{"compound": "AlGaScN3", "space_group": "I4mm", "method": "r²SCAN", "unit-cell volume [Å³]": 118.1, "number of formula units Z": 2}
{"compound": "ZnAuAgMgCa", "space_group": "C2221", "method": "HSE", "unit-cell volume [Å³]": 435.8, "number of formula units Z": 4, "volume per atom [Å³]": 21.79}
{"compound": "cubic perovskite SnCsCl3", "method": "LDA", "unit-cell volume [Å³]": 161.7, "number of formula units Z": 1}
{"compound": "TiRbCl4", "space_group": "Cmcm", "method": "r²SCAN+rVV10", "unit-cell volume (24 atoms) [Å³]": 655.9}
{"compound": "Ni2PdPtSi4", "space_group": "Pm", "method": "r²SCAN", "unit-cell volume (Z = 1) [Å³]": 107.7, "volume per atom [Å³]": 13.47}
{"compound": "VFeCs2S4", "space_group": "F222", "method": "r²SCAN+rVV10", "unit-cell volume (64 atoms) [Å³]": 1992}
{"compound": "Al3GaTi4", "space_group": "Pmmm", "method": "GGA-PBE", "unit-cell volume [Å³]": 128.8, "number of formula units Z": 1}
{"compound": "AlNi7", "space_group": "I4/mmm", "method": "r²SCAN", "unit-cell volume [Å³]": 172.1, "number of atoms in the cell": 16}
{"compound": "tetragonal HfO2", "method": "MACE-MPA-0+D3(BJ) (machine-learned potential)", "unit-cell volume (Z = 2) [Å³]": 66.14}
{"compound": "HfGe", "space_group": "Fm-3m", "method": "AM05", "unit-cell volume [Å³]": 153.9, "number of atoms in the cell": 8}
{"compound": "In2Sc5N7", "space_group": "C2/m", "method": "PET-OMat-S (machine-learned potential)", "unit-cell volume (Z = 2) [Å³]": 334.8, "volume per atom [Å³]": 11.96}
{"compound": "ZrSc4N5", "space_group": "I4/m", "method": "r²SCAN", "unit-cell volume [Å³]": 229.8, "number of atoms in the cell": 20}
{"compound": "PbSe", "space_group": "I-43m", "method": "PET-MAD-S 1.6 (machine-learned potential)", "unit-cell volume (Z = 8) [Å³]": 959.8}
{"compound": "Al2PBr", "space_group": "R-3m", "method": "PET-OMat-S (machine-learned potential)", "unit-cell volume (hexagonal axes, 12 atoms) [Å³]": 251.3}
{"compound": "V2Ni3O8", "space_group": "P-1", "method": "r²SCAN+rVV10", "unit-cell volume [Å³]": 138.8, "number of formula units Z": 1}
{"compound": "V3WC4", "space_group": "Pmm2", "method": "HISS", "unit-cell volume [Å³]": 73.92, "number of atoms in the cell": 8}
{"compound": "MoIr2Al", "space_group": "P4/mmm", "method": "GGA-PBEsol", "unit-cell volume [Å³]": 55.83, "number of formula units Z": 1}
{"compound": "Nb2LaBaO3N3", "space_group": "P1", "method": "HSE", "unit-cell volume (Z = 2) [Å³]": 274.0}
{"compound": "Be3HgS4", "space_group": "P3m1", "method": "GGA-PBE", "unit-cell volume (8 atoms) [Å³]": 136.4}
{"compound": "MgK2C2O6", "space_group": "R-3m", "method": "PBEsol0", "unit-cell volume (hexagonal axes) [Å³]": 388.4, "number of formula units Z": 3}
{"compound": "AlFeMnMoV", "space_group": "R3m", "method": "SevenNet-0 (machine-learned potential)", "unit-cell volume (hexagonal axes, Z = 3) [Å³]": 193.8, "volume per atom [Å³]": 12.92}
{"compound": "Si3As4", "space_group": "P-43m", "method": "PET-OMAD-S (machine-learned potential)", "unit-cell volume (7 atoms) [Å³]": 147.9}
{"compound": "Sc2GeS4", "space_group": "C2/m", "method": "GGA-PBEsol", "unit-cell volume (Z = 2) [Å³]": 292.5}
{"compound": "GeSb4Se4", "space_group": "P-3m1", "method": "optB86b-vdW", "unit-cell volume [Å³]": 243.1, "number of atoms in the cell": 9}
{"compound": "NiCu2SiO4", "space_group": "P2/m", "method": "r²SCAN", "unit-cell volume (Z = 1) [Å³]": 79.85, "volume per atom [Å³]": 9.982}
{"compound": "AgLi5AlSn", "space_group": "R3m", "method": "PET-OMAD-S (machine-learned potential)", "unit-cell volume (hexagonal axes, Z = 3) [Å³]": 398.5}
{"compound": "La2AgAlSe5", "space_group": "Cmc21", "method": "r²SCAN+rVV10", "unit-cell volume [Å³]": 887.4, "number of atoms in the cell": 36, "volume per atom [Å³]": 24.65}
{"compound": "Re2SSe3", "space_group": "P-3m1", "method": "PBE+D3(BJ)", "unit-cell volume [Å³]": 219.3, "number of formula units Z": 2}
{"compound": "ThYH6", "space_group": "Pm-3", "method": "GGA-PBE", "unit-cell volume (8 atoms) [Å³]": 76.40}
{"compound": "MnAgF4", "space_group": "P21/c", "method": "r²SCAN", "unit-cell volume (12 atoms) [Å³]": 155.9, "volume per atom [Å³]": 12.99}
{"compound": "Ga4InAgTe3SSe4", "space_group": "Cm", "method": "r²SCAN+D4", "unit-cell volume [Å³]": 761.8, "number of atoms in the cell": 28}
{"compound": "LiNbWO6", "space_group": "R3", "method": "r²SCAN+rVV10", "unit-cell volume (hexagonal axes, 27 atoms) [Å³]": 310.5}